Q: What does DFT-r2SCAN give for In₃LiAs₂S₂ (No. 115)?
A: The volume of the unit cell (Z = 1) is 204.0 Å³.

Task: estimate the DFT-PBEsol result for L12 Pd₃Ti (No. 221).
Answer: volume of the unit cell (4 atoms) 57.79 Å³ and volume per atom 14.45 Å³

Task: estimate the DFT-PBEsol result for MoTiLi₂O₆ (No. 146).
Answer: volume of the unit cell (hexagonal axes) 310.9 Å³ and number of atoms in the cell 30

Task: estimate the DFT-r2SCAN result for GaAlNAs (No. 8).
Answer: volume of the unit cell (16 atoms) 261.9 Å³ and volume per atom 16.37 Å³

Q: What does B1WC give for MgSO₄ (No. 82)?
A: The volume of the unit cell (12 atoms) is 211.0 Å³.

Q: What does DFT-PBEsol give for HgSnSrO₂Cl₂ (No. 8)?
A: The volume of the unit cell (Z = 2) is 292.0 Å³.

Task: estimate the DFT-r2SCAN result for Tl₂Pd₂Rb (No. 139).
Answer: volume of the unit cell (Z = 2) 263.9 Å³ and volume per atom 26.39 Å³

Task: estimate the r2SCAN+rVV10 result for Ba₂AsS₃I (No. 62).
Answer: volume of the unit cell (Z = 4) 839.2 Å³

Q: What does GFN1-xTB (tight binding) give for CoNi4Si10 (R-3m)?
A: The volume of the unit cell (hexagonal axes, Z = 3) is 658.0 Å³.

Task: estimate the DFT-r2SCAN result for NiAuSb₂ (No. 164).
Answer: volume of the unit cell (4 atoms) 81.44 Å³

Task: estimate the DFT-PBEsol result for Ga₄Au₆SrBa (No. 191).
Answer: volume of the unit cell 246.2 Å³ and number of formula units Z 1

Q: What does DFT-PBEsol give for Be3ZnSe4 (P-43m)?
A: The volume of the unit cell is 145.5 Å³, the number of atoms in the cell is 8 and the volume per atom is 18.19 Å³.

Task: estimate the mBEEF result for MoF₃ (No. 167) (remark: not the ground state).
Answer: volume of the unit cell (hexagonal axes, 24 atoms) 344.2 Å³

Q: What does MACE-MPA-0 (machine-learned potential) give for MoTaN₂ (No. 44)?
A: The volume of the unit cell is 83.86 Å³, the number of formula units Z is 2 and the volume per atom is 10.48 Å³.

Task: estimate the PBE+D2 result for simple cubic Sn.
Answer: volume of the unit cell (1 atom) 27.23 Å³ and volume per atom 27.23 Å³

Task: estimate the r2SCAN+U result for FeBiBa₂O₆ (No. 225).
Answer: volume of the unit cell 564.8 Å³, number of formula units Z 4 and volume per atom 14.12 Å³

Task: estimate the DFT-r2SCAN result for PdCaH₄ (No. 71).
Answer: volume of the unit cell (Z = 2) 129.0 Å³

Q: What does r2SCAN50 give for AlIn₄P₃Sb₂ (No. 44)?
A: The volume of the unit cell is 542.9 Å³, the number of atoms in the cell is 20 and the volume per atom is 27.15 Å³.

Q: What does r2SCAN+U give for Ba2La2Co4O11 (Pmmm)?
A: The volume of the unit cell (19 atoms) is 242.4 Å³.

Q: What does DFT-r2SCAN give for MoY₂Sr₃O₉ (No. 164)?
A: The volume of the unit cell is 223.8 Å³, the number of formula units Z is 1 and the volume per atom is 14.92 Å³.

Q: What does PBE+D3(BJ) give for Bi₂S₃ (No. 166)?
A: The volume of the unit cell (hexagonal axes, Z = 3) is 382.0 Å³ and the volume per atom is 25.47 Å³.

Q: What does MACE-MPA-0 (machine-learned potential) give for Co₃Fe₂ (No. 139)?
A: The volume of the unit cell is 115.6 Å³ and the number of formula units Z is 2.

Q: What does DFT-PBEsol give for AgCuTl2Te4 (I-4)?
A: The volume of the unit cell (Z = 2) is 517.3 Å³.

Task: estimate the DFT-PBEsol result for Al4SnGeTe2 (I-4).
Answer: volume of the unit cell 452.9 Å³ and number of formula units Z 2

Task: estimate the DFT-HSE06 result for AlNi₂Sc₃ (No. 123).
Answer: volume of the unit cell 102.0 Å³ and number of atoms in the cell 6

Task: estimate the MACE-MPA-0 (machine-learned potential) result for InWCa₂O₆ (No. 225).
Answer: volume of the unit cell (40 atoms) 546.4 Å³

Q: What does revPBE give for FeOCl (No. 59) (remark: it relaxed far from the starting structure)?
A: The volume of the unit cell is 131.0 Å³, the number of formula units Z is 2 and the volume per atom is 21.83 Å³.

Task: estimate the DFT-r2SCAN result for AgCd2AlO4 (Pmn21).
Answer: volume of the unit cell 230.6 Å³ and number of atoms in the cell 16

Task: estimate the SCAN result for ZrIrAgIn (F-43m).
Answer: volume of the unit cell (16 atoms) 285.1 Å³

Task: estimate the SevenNet-0 (machine-learned potential) result for Mg₃BaSe₄ (No. 194).
Answer: volume of the unit cell (Z = 2) 390.6 Å³

Task: estimate the r2SCAN+D4 result for GeAs₄Te₇ (No. 164).
Answer: volume of the unit cell 335.5 Å³ and number of formula units Z 1

Task: estimate the r2SCAN+D4 result for GeAs₄Se₄ (No. 164).
Answer: volume of the unit cell (Z = 1) 205.7 Å³ and volume per atom 22.85 Å³